Calculated properties

We ran r2SCAN on CsK2Ag2H5 (C2/m) (on the lattice of CsK2Na2H5) and found that its wavenumber of the lowest-lying optical phonon at the Brillouin zone centre (negative if imaginary) is -39.51 cm-1.
We ran HSE06 on RbNaOs₂O₈ (C2/m) and found that its calculated direct band gap is 1.54 eV.
When Ca₂YSbO₆ (Pc) is calculated with r2SCAN, the rms vibrational amplitude of Ca in the a direction at 298 K is 0.082 Å, the root-mean-square displacement of calcium atoms along b at 298 K is 0.074 Å, the r.m.s. amplitude of thermal vibration of Ca along the c-axis at T = 298 K is 0.085 Å, the rms vibrational amplitude of Y in the a direction at 298 K is 0.081 Å, the root-mean-square displacement of yttrium atoms along b at 298 K is 0.070 Å and the r.m.s. amplitude of thermal vibration of Y along the c-axis at T = 298 K is 0.096 Å.
When HfSe₂/MoS₂ bilayer is calculated with HSE06 with r2SCAN's spin-orbit shift, the calculated band gap of MoS₂ is 2.07 eV and the calculated band gap of HfSe₂ is 1.13 eV.
We ran r2SCAN on Ca₄CuIn (C2/c) and found that its lightness (L*) is 85, its CIE a* is -2, its b* coordinate in CIELAB colour space is 8 and its C* is 8.
We ran HSE06 on Ba2Sc2Bi2S (I4/mmm) and found that its max abs(m) in Sc atomic spheres is 0.22 Bohr magnetons.
We ran r2SCAN+rVV10 on La₂Th₃ (I4/mmm) and found that its magnetization M is 0.0 Bohr magnetons per atom.
We ran HSE06 on a (110)-oriented KZC surface (Pna2₁) (2 Cl termination above K, from the bulk band edges) and found that its surface EA is 1.4 eV.
We ran r2SCAN+rVV10 on Au(111) [Fm3̄m] on top of Zr₃GeO₈(101) [I4̄2m] (remark: this method failed a lab check: work of separation) and found that its work of separation W_sep is 0.923 J m-2.
We ran HSE06 on LaSc₃S₆ (P2₁/m) and found that its maximum phonon frequency ω_max at Γ (HSE06, no NAC) is 370 cm-1, its integrated molar absorption coefficient of the strongest IR line at the HSE06 level is 843 km/mol per formula unit, its summed intensity of all IR-active modes per unit volume with the HSE06 hybrid functional is 33.46 km/mol per Å³ and its fraction of the total IR intensity in the strongest line (HSE06) is 12 %.
We ran r2SCAN+rVV10 on SiCCl3F3 (C2/m) and found that its calculated direct band gap is 6.77 eV.
When SrY₂In₂ (P4/mbm) is calculated with r2SCAN, the ⟨q_Bader⟩(Sr) is 1.21 e, the ⟨q_Bader⟩(Y) is 1.30 e and the ⟨q_Bader⟩(In) is -1.90 e.
When Cu3Ni3Sn2 (Fmmm) (-1.5% biaxial strain in the (100) plane) is calculated with PBEsol (remark: without LO-TO splitting), the highest-frequency Γ mode without LO–TO splitting is 258 cm-1.
We ran HSE06 on BaEu₂Mn₂O₇ (Cmcm) and found that its calculated electronic band gap is 0.0 eV.
We ran r2SCAN on Nb₅Ni (Cmmm) (under biaxial strain of -2% in the (001) plane) and found that its wavenumber of the lowest-lying optical phonon at the Brillouin zone centre (negative if imaginary) is 92.24 cm-1.
We ran r2SCAN+rVV10 on PbI₂ monolayer supported on NbN(100) (remark: the sheet didn't stay whole) and found that its unrelaxed interfacial cleavage energy is 0.791 J m-2, its monolayer–substrate separation is 3.098 Å, its work function Φ of the contact is 3.246 eV and its change in E_vac after adding the 2D layer is 0.944 eV.
When AgHg₂AlTe₄ (I4̄2m) (under 1.5 GPa pressure) is calculated with HSE06, the V/N is 32 A^3/atom.
We ran r2SCAN on Y₂BiSb (R3̄m) and found that its a-axis resistivity at 300 K is 26 μΩ cm and its resistivity parallel to c at 300 K is 26 μΩ cm.
We ran r2SCAN on CrRuIr₂ (Pmm2) and found that its Cr 3d projected DOS at the Fermi level (states/eV per Cr atom) is 0.52, its Ru 4d projected DOS at the Fermi level (states/eV per Ru atom) is 0.58 and its Ir 5d projected DOS at the Fermi level (states/eV per Ir atom) is 0.44.
When a TiPt₈ contact on GaN(101̄0) is calculated with r2SCAN, the specific interface energy γi is 1.21 J m-2.
We ran r2SCAN on baddeleyite-type NbNO (under biaxial strain of +1.5% in the (010) plane) (remark: without LO-TO splitting) and found that its highest-frequency Γ mode without LO–TO splitting is 802 cm-1.
When SrThI₆ (C2/c) is calculated with r2SCAN+rVV10, the Th quadrupolar coupling constant CQ (absolute value) is 96.6 MHz and the max. NQR freq. (Th) is 27.8 MHz.
We ran r2SCAN on Y₃RuPt₂InSn₂ (Amm2) (remark: metallic, and in good metals electrons carry most of the heat) and found that its B/G is 2.73, its longitudinal wave speed cL is 4.20 km s⁻¹, its shear-wave speed cs is 2.08 km s⁻¹, its average sound speed v_avg is 2.34 km s⁻¹, its Debye temperature is 251 K and its minimum lattice thermal conductivity κ_min is 0.60 W m-1 K-1.
We ran r2SCAN on Th₇Ni₃ (P6₃mc) and found that its 400–700 nm absorption cross section per volume of a sphere in water in the small-particle limit is 12 μm²/μm³ and its 700–1350 nm absorption cross section per volume of a sphere in water in the small-particle limit is 2.4 μm²/μm³.
We ran r2SCAN+rVV10 on KGeAsTe₃ (P2₁/m) and found that its main component Vzz of the EFG tensor at K is -0.80 ×10²¹ V/m², its ηQ(K) is 0.49, its K quadrupolar coupling constant CQ (absolute value) is 1.17 MHz, its max. NQR freq. (K) is 0.606 MHz, its main component Vzz of the EFG tensor at Ge is -6.03 ×10²¹ V/m² and its ηQ(Ge) is 0.08.
When ScMgZrZn (P4mm) is calculated with r2SCAN, the rigidity modulus is 37.1 GPa, the modulus of elasticity in tension is 94.8 GPa, the Poisson coefficient is 0.28, the volumetric mass density is 4.57 g/cc, the bulk modulus of elasticity is 70.8 GPa and the universal anisotropy index (5G_V/GR + KV/KR − 6) is 3.6.
We ran r2SCAN on Mn₂Rh₆B (Fm3̄m) and found that its largest on-site spin moment (sphere-integrated) is 4.06 Bohr magnetons.
We ran MACE-MPA-0 (machine-learned potential) on Ag₂TiS₂Te (Cmc2₁) (remark: without LO-TO splitting) and found that its highest-frequency Γ mode without LO–TO splitting is 378 cm-1.
We ran r2SCAN on a (112̄0)-oriented CaAgP surface (P6̄2m) (a half-occupied layer of Ag termination above 2 Ag) and found that its E_vac − EF is 4.6 eV.
When cupric tetrafluoroborate (C2/m) is calculated with r2SCAN+U+rVV10, the NN B–F separation is 1.34 Å and the NN Cu–F separation is 1.95 Å.
When a S_F center in Sb₂F₇ (P2₁/m) (crystallographic site 2e, x/a = 0.34, y/b = 0.25, z/c = 0.62) is calculated with HSE06, the (3+/1+) defect level above the top of the valence band is 1.52 eV, the (3+/1+) defect level below the bottom of the conduction band is 3.83 eV, the (1+/0) defect level above the top of the valence band is 2.26 eV, the (1+/0) defect level below the bottom of the conduction band is 3.09 eV, the (0/1-) defect level above the top of the valence band is 2.42 eV and the (0/1-) defect level below the bottom of the conduction band is 2.93 eV.
When Y₂PdGe₃ (P6/mmm) is calculated with r2SCAN, the unscreened free-electron (Drude) plasma energy is 3.29 eV, the lowest plasmon excitation energy is 15.09 eV, the αs (opaque sample) is 50 %, the visible light transmission (VLT) through a 10 nm film is 21 %, the spectral extent of optical hyperbolicity is 0.00 eV and the mean imaginary part of the interband dielectric function from 800 to 2500 nm is 17.